Computed values

Al2 Hg1 Te4 (space group I-4) by r²SCAN+rVV10 → vibrational free energy F_vib at T = 50 K 26 meV/atom, vibrational free energy F_vib at T = 100 K 19 meV/atom, vibrational free energy F_vib at T = 200 K -8 meV/atom, vibrational free energy F_vib at T = 298 K -46 meV/atom, vibrational free energy F_vib at T = 600 K -204 meV/atom, vibrational free energy F_vib at T = 1000 K -473 meV/atom
orthorhombic NiSb2 (110)/tetragonal CuGaTe2 (110) interface by r²SCAN+rVV10 with HSE06 band edges (remark: this method failed a lab check: a barrier's change between two metals on one substrate) → n-type Schottky barrier 0.793 eV, p-type Schottky barrier 0.407 eV
Ce2 Cs3 S6 U1 (space group C2/m) by r²SCAN+rVV10 → Ce spin moment magnitude (with SOC) 1.03 μB, U spin moment magnitude (with SOC) 2.40 μB, net μ_spin (SOC) 4.86 μB per formula unit
Mg1 Mn1 Te4 (space group P2_1/c) by r²SCAN+rVV10 → electron effective mass mn* (density of states) 1.1 m_e, effective density of states at the conduction band edge at room temperature 3.1e+19 cm^-3, energy separation to the next conduction band of the same spin 0.06 eV, mh* 0.41 m_e, hole DOS effective mass 0.62 m_e, effective DOS Nv (T = 300 K) 1.2e+19 cm^-3